r²SCAN+rVV10 predicts that tetragonal PaSb2 (space group P4/nmm, no. 129) has a first-neighbor distance r(Sb–Sb) of 3.05 Å and a d_NN(Pa–Sb) of 3.14 Å.

r²SCAN+rVV10 gives monoclinic Rb2BiNpSe4 (space group P2/m, no. 10) a d_NN(Np–Se) of 2.96 Å, a d_NN(Bi–Se) of 2.97 Å and a d_NN(Rb–Se) of 3.41 Å.

DFT-r2SCAN gives hexagonal Zr6TiAs2 (space group P-62m, no. 189) a d_NN(Zr–Ti) of 2.69 Å and a d_NN(Zr–As) of 2.82 Å.

DFT-r2SCAN gives rhombohedral Sr3LuRhO6 (space group R-3c, no. 167) a d_NN(Rh–O) of 2.08 Å, a d_NN(Lu–O) of 2.23 Å and a d_NN(Sr–O) of 2.50 Å.

DFT-r2SCAN gives rhombohedral Th2Ni7 (space group R-3m, no. 166) a first-neighbor distance r(Ni–Ni) of 2.45 Å and a d_NN(Th–Ni) of 2.81 Å.

DFT-r2SCAN gives orthorhombic Sr7Al3N2 (space group Cmmm, no. 65) a d_NN(Sr–N) of 2.45 Å, a first-neighbor distance r(Al–Al) of 3.00 Å and a d_NN(Sr–Al) of 3.42 Å.

DFT-r2SCAN predicts that orthorhombic Ca4InGeN2 (space group Amm2, no. 38) has a d_NN(Ca–N) of 2.36 Å and a d_NN(In–Ge) of 2.86 Å.

r²SCAN+rVV10 predicts that rhombohedral K3Ag3P2 (space group R-3m, no. 166) has a d_NN(Ag–P) of 2.45 Å, a d_NN(K–P) of 3.19 Å and a first-neighbor distance r(K–K) of 3.71 Å.

DFT-r2SCAN predicts that tetragonal Sr3MgGa2 (space group P4/mmm, no. 123) has a d_NN(Sr–Ga) of 3.33 Å and a d_NN(Sr–Mg) of 3.66 Å.

DFT-r2SCAN predicts that tetragonal Ni2Pd9Pt (space group P4/mmm, no. 123) has a d_NN(Ni–Pd) of 2.69 Å, a first-neighbor distance r(Pd–Pd) of 2.71 Å and a d_NN(Pd–Pt) of 2.73 Å.

r²SCAN+rVV10 gives triclinic C8H10ClN3O (space group P-1, no. 2) a d_NN(H–O) of 0.98 Å, a d_NN(H–N) of 1.02 Å, a d_NN(C–H) of 1.07 Å, a d_NN(C–N) of 1.34 Å, a first-neighbor distance r(N–N) of 1.34 Å and a d_NN(H–Cl) of 2.14 Å.

DFT-r2SCAN gives BaSrAg2S2F2 (space group P4mm) a d_NN(Sr–F) of 2.48 Å, a d_NN(Ba–F) of 2.63 Å and a d_NN(Ag–S) of 2.68 Å.

r²SCAN+rVV10 predicts that monoclinic Re2O3Cl7 (space group P2_1/c, no. 14) has a d_NN(Re–O) of 1.66 Å and a d_NN(Re–Cl) of 2.25 Å.

DFT-r2SCAN gives cubic BaSi6 (space group Im-3m, no. 229) a first-neighbor distance r(Si–Si) of 2.38 Å and a d_NN(Ba–Si) of 3.77 Å.

r²SCAN+rVV10 gives monoclinic C12H12O4 (space group P2_1, no. 4) a d_NN(H–O) of 0.98 Å, a d_NN(C–H) of 1.08 Å, a d_NN(C–O) of 1.23 Å and a first-neighbor distance r(C–C) of 1.36 Å.

DFT-r2SCAN gives tetragonal Hf3Ag5 (space group P4/mmm, no. 123) a first-neighbor distance r(Ag–Ag) of 2.83 Å, a d_NN(Hf–Ag) of 2.93 Å and a first-neighbor distance r(Hf–Hf) of 3.08 Å.